{"formula": "Ga1 Ti2 Zr1", "sg": "P4/mmm, tetragonal", "xc": "r2SCAN", "net moment [μB/atom]": 0.00}
{"formula": "Ti3Fe3CN5", "sg": "P3m1", "xc": "PBEsol", "net moment [μB/atom]": 0.22}
{"formula": "rhombohedral BiFeO3", "sg": "R3c", "xc": "r2SCAN+U", "net moment [μB/atom]": 0.00, "experimental value": "BiFeO3 (perovskite): saturation moment per atom 0.01 μB (in a saturating field, 5 K, weak ferromagnetism of canted antiferromagnet, epitaxial film, SQUID magnetometry)"}
{"formula": "Hf1 Sc1 Te3", "sg": "Imm2, orthorhombic", "xc": "r2SCAN", "net moment [μB/atom]": 0.00}
{"formula": "RhGa3P2", "sg": "P3m1", "xc": "r2SCAN+rVV10", "net moment [μB/atom]": 0.00}
{"formula": "Co2 Cr1 Te4", "sg": "C2/m, monoclinic", "xc": "r2SCAN", "net moment [μB/atom]": 0.61}
{"formula": "As1 Bi1 Se2 Te1", "sg": "R3m, rhombohedral", "xc": "optB88-vdW", "net moment [μB/atom]": 0.00}
{"formula": "Ga5 V2", "sg": "P4/mbm, tetragonal", "xc": "r2SCAN", "net moment [μB/atom]": 0.00}
{"formula": "Fe4 Ga1 Zn1", "sg": "P-1, triclinic", "xc": "HSEsol", "net moment [μB/atom]": 1.73}
{"formula": "Hf2 Ir1 N1 Zr1", "sg": "Cmcm, orthorhombic", "xc": "r2SCAN", "net moment [μB/atom]": 0.00}
{"formula": "Ag2MnGaSe4", "sg": "I-4", "xc": "r2SCAN+rVV10", "net moment [μB/atom]": 0.50}
{"formula": "Br6 Cs2 Cu1 Sr1", "sg": "P4/mmm, tetragonal", "xc": "r2SCAN+rVV10", "net moment [μB/atom]": 0.00}
{"formula": "Cs4TlPb2BiO6", "sg": "P21", "xc": "HSE06", "net moment [μB/atom]": 0.00}
{"formula": "Ge2 Si1 Ta5", "sg": "I4/mcm, tetragonal", "xc": "r2SCAN", "net moment [μB/atom]": 0.00}
{"formula": "Nb1 O5 Pa1", "sg": "Pnma, orthorhombic", "xc": "revTPSS", "net moment [μB/atom]": 0.00}
{"formula": "Ag1 Cu1 F6 K1", "sg": "C2/c, monoclinic", "xc": "r2SCAN+rVV10", "net moment [μB/atom]": 0.00}